1. Ti3V (Fm-3m, No. 225): DFT (r2SCAN) formation energy 0.0 eV/atom